DFT-r2SCAN gives NaTlAg3Bi3Cr16O56 (I4) a density of 4.15 g/cm³ and a cohesive energy of 4.53 eV/atom. DFT-r2SCAN predicts that CrSi (Cmcm) has a density of 5.08 g/cm³, a cohesive energy of 4.18 eV/atom and a states at Fermi level of 0.376 per eV per atom. In the lab, CrSi (cubic, P213) shows a density of 5.43 g/cm³ (theoretical density).